At the r²SCAN level, orthorhombic Pd2AgGa in #63 shows a net magnetic moment of 0.00 μB/formula unit.
At the GGA-PBEsol level, cubic CrH2 (chromium(II) hydride) in #225 (remark: not the ground state; doubtful) shows a total spin moment per formula unit of 0.48 μB.
According to r²SCAN, B2 ScAu has a net magnetic moment of 0.00 μB/formula unit.
At the GGA-PBEsol level, tetragonal Ti2Ag2Al in #139 shows a magnetic moment of 0.00 μB/formula unit.
At the DFT-LDA level, tetragonal NiPt5Fe2 in #139 (remark: another spin order may be lower) shows a magnetic moment per formula unit of 8.65 μB.
According to r²SCAN, orthorhombic Rb2TaNbO6 in #46 has a magnetic moment of 0.00 μB per formula unit.
At the PBE+U level, tetragonal Ca2MnSn2O7 in #113 shows a magnetic moment of 0.00 μB per formula unit.
According to HSE06+D3, orthorhombic CNCl (chlorocyanogen) in #59 has a net moment of 0.00 μB/formula unit.
According to r2SCAN+U, orthorhombic Fe4O3F5 in #63 has a net magnetic moment of 1.00 μB per formula unit.
According to r²SCAN, triclinic Sc4Hf3O12 in #2 has a magnetic moment of 0.00 μB/formula unit.
At the r²SCAN level, WTeO6 in P312 shows a total magnetic moment of 0.00 μB/formula unit.
At the GGA-PBEsol level, monoclinic CrBr2 (chromous bromide) in #12 (remark: not the ground state) shows a total magnetic moment of 4.00 μB/formula unit.
According to r2SCAN+rVV10, tetragonal Cd5TeS4 in #82 has a total spin moment of 0.00 μB/formula unit.
At the r²SCAN level, orthorhombic Li3Be3As2P in #63 shows a total magnetic moment of 0.00 μB per formula unit.
At the r²SCAN level, rhombohedral NaPrMn2O6 in #155 (remark: 4f moments left out) shows a magnetic moment of 0.00 μB/formula unit.
According to r2SCAN+rVV10, triclinic MoSiSe3 in #2 has a magnetic moment per formula unit of 0.00 μB.
According to r²SCAN, monoclinic Cs2TiSiO5 in #12 has a net magnetic moment of 0.00 μB per formula unit.
At the r²SCAN level, hexagonal SrPd2Zn3 in #191 shows a total magnetic moment of 0.00 μB per formula unit.
At the r²SCAN level, trigonal Rb3Cd2PdF9 in #164 shows a total spin moment of 0.00 μB/formula unit.
At the r2SCAN+rVV10 level, monoclinic BiInSe3 in #11 shows a magnetic moment of 0.00 μB/formula unit.
At the r²SCAN level, GeSi3 in P-4m2 shows a total spin moment of 0.00 μB/formula unit.
According to r²SCAN, FrUTaO6 in P2/c has a net magnetisation of 0.00 μB per formula unit.
At the r²SCAN level, cubic NiRhCuSn in #216 shows a total spin moment per formula unit of 0.18 μB.
At the GGA-PBEsol level, Ru2Co3Ag5 in P-6m2 (remark: another spin order may be lower) shows a magnetic moment of 4.15 μB per formula unit.
According to r²SCAN, orthorhombic NbMnAl in #74 has a magnetic moment of 0.00 μB per formula unit.
According to r²SCAN, orthorhombic MnFe2Sn3 in #65 has a M_tot per f.u. of 7.64 μB.
At the r²SCAN level, alpha-MoO3 in Pnma shows a net moment per formula unit of 0.00 μB.
At the r²SCAN level, trigonal Lu8Zr7N6 in #162 shows a total spin moment per formula unit of 0.00 μB.
At the r2SCAN+rVV10 level, BaMg(CO3)2 in R-3 shows a total spin moment of 0.00 μB per formula unit.
At the r²SCAN level, orthorhombic ZrPtBe in #62 shows a net magnetisation of 0.00 μB per formula unit.
At the r²SCAN level, rhombohedral YIn2O2 in #166 shows a net magnetic moment of 0.00 μB per formula unit.
According to r2SCAN+rVV10, orthorhombic NaTiW5Si12N24 in #25 has a total spin moment of 0.00 μB per formula unit.